Calculated properties

MnSr2Si2O8 [P4bm] | PBE+U | unit cell volume (Z = 2) 359.6 Å³